Simulation summary

Formula; Symmetry; Method; Remark; ΔEf [eV per atom]
hexagonal SrRh4Ga3Ge3; P-6m2; DFT (r2SCAN); -; -0.53
K2SnGeH6; P21/m; r²SCAN+rVV10; -; -0.16
Hf2ZrSTeSe4; Cm; r²SCAN+rVV10; doubtful: it includes the strain energy of another functional's geometry; -1.52
orthorhombic silver sulfide iodide; Pmc21; rev-vdW-DF2; -; -0.07
hexagonal YAl4B; P6/mmm; DFT (PBE); -; -0.15
trigonal Ta2WCN2; P3m1; DFT (PBEsol); -; -0.91
Ba2ScIn3O8; P21/c; r²SCAN+rVV10; -; -2.58
Cs2HgGeO4; I-4; r²SCANh; -; -1.48
orthorhombic Na2Nb4O11; Cmm2; DFT (r2SCAN); -; -2.79
LiMgN; F-43m; PET-OMAD-S (machine-learned potential); -; -0.72
rhombohedral GeSi3; R3m; DFT (r2SCAN); -; 0.01
orthorhombic MoNiSiGe; Pmm2; DFT (PBEsol); doubtful: it includes the strain energy of another functional's geometry; -0.21